Calculated properties

[r2SCAN with HSE06 band edges] SiB3 (Imma), Si vacancy, site 8h at 0 0.15 0.0, in the growth that favours it most (remark: further charges may be stable): E_form (E_F at midgap) = 2.86 eV